Calculated properties

1. PrRhIn4 in Pmma: r2SCAN+rVV10 (remark: 4f moments left out) magnetic moment per formula unit 0.00 μB
2. Si₂H₅O(OH) in P1: r2SCAN+D4 magnetic moment per formula unit 0.00 μB
3. FeMoF₆ in R-3: r2SCAN+rVV10 magnetic moment per formula unit 2.0 μB
4. Mn₂Si₃Ge in Amm2: GGA-PBEsol (remark: another spin order may be lower) magnetic moment per formula unit 1.87 μB
5. CsMoF4 in C2: r²SCAN magnetic moment per formula unit 0.00 μB
6. NiBi₂O₆ in P4₂/mnm: r²SCAN (remark: doubtful; other calculations of this phase find no net moment) magnetic moment per formula unit 1.95 μB
7. CoAg₂Cu in P2/m: GGA-PBEsol (remark: another spin order may be lower) magnetic moment per formula unit 1.58 μB
8. TlGdP₄O₁₂ in C2/c: r²SCAN magnetic moment per formula unit 7.00 μB
9. MnIr₂Al₄ in R-3m: GGA-PBEsol magnetic moment per formula unit 3.06 μB
10. Mn₂In₂Ge in P-3m1: r²SCAN magnetic moment per formula unit 0.00 μB
11. ZrFe₂Al in Immm: GGA-PBEsol (remark: another spin order may be lower) magnetic moment per formula unit 0.83 μB
12. TiBr₂ in P6₃/mmc: optB86b-vdW magnetic moment per formula unit 0.00 μB
13. LiRuAl₂ in Fm-3m: r²SCAN magnetic moment per formula unit 0.00 μB
14. MnGe in P2₁3: GGA-PBEsol (remark: other calculations of this phase find no net moment) magnetic moment per formula unit 1.90 μB
15. FeTa₄Te₄ in Cccm: r2SCAN+rVV10 magnetic moment per formula unit 0.00 μB
16. Cr₂AlC MAX phase in P6₃/mmc: optB86b-vdW (remark: in its own antiferromagnetic order) magnetic moment per formula unit 0.00 μB
17. Mn₃Pd₄Sn in I4/mmm: r²SCAN magnetic moment per formula unit 4.60 μB
18. Sr₄CoMoO₈ in Cmmm: PBE+U magnetic moment per formula unit 0.00 μB
19. CsLiMnTe₂ in I-4m2: LAK (remark: not the ground state) magnetic moment per formula unit 5.0 μB
20. PtAuSn₂ in P-3m1: r²SCAN magnetic moment per formula unit 0.00 μB
21. Ti₅AlTe₂ in I4/mcm: r²SCAN magnetic moment per formula unit 0.78 μB
22. Li₈Cu₃Sb₄ in P-43m: r²SCAN magnetic moment per formula unit 0.00 μB
23. ScCrV₂O₆ in R3: r2SCAN+U magnetic moment per formula unit 0.00 μB
24. CoZnO₃ in R-3: LDA+U (remark: another spin order may be lower) magnetic moment per formula unit 1.0 μB